[r2SCAN+rVV10] Au1 Hf2 (I4/mmm, #139): unit cell volume = 120.1 Å³, number of atoms in the cell = 6
[PBEsol] zincblende cadmium sulphide: unit cell volume = 198.9 Å³, number of atoms in the cell = 8
[r2SCAN+rVV10] AuCAs (Cmcm): unit cell volume = 394.1 Å³, number of atoms in the cell = 24, volume per atom = 16.42 Å³
[HSEsol] corundum-type titanium sesquioxide: unit cell volume (hexagonal axes, Z = 6) = 301.8 Å³, volume per atom = 10.06 Å³
[PBEsol] TaTiCo6 (P4/mmm): cell volume V (Z = 1) = 90.14 Å³
[r2SCAN+U] Sr8CoFe7O24 (Pm-3m): volume of the conventional unit cell (40 atoms) = 455.2 Å³
[r2SCAN+rVV10] Nb2O3I4 (C2): unit cell volume = 977.0 Å³, number of atoms in the cell = 36, volume per atom = 27.14 Å³
[r2SCAN] Ce3 Ru1 Sn6 (Cmcm, #63): conventional cell volume = 1070 Å³, number of formula units Z = 4
[vdW-DF3-opt2] SiS2-type beryllium chloride: cell volume V (Z = 4) = 256.1 Å³
[r2SCAN+rVV10] C18H18ClN3O4 (P1, #1): unit cell volume = 419.3 Å³, number of formula units Z = 1, volume per atom = 9.530 Å³
[r2SCAN] Lu1 Pr1 Sn6 (P4/mmm, #123): unit cell volume = 207.6 Å³, number of atoms in the cell = 8, volume per atom = 25.95 Å³
[PET-OMat-S (machine-learned potential)] Ba1 Cu2 Se2 Si1 Te2 (C2, #5): unit cell volume (16 atoms) = 448.9 Å³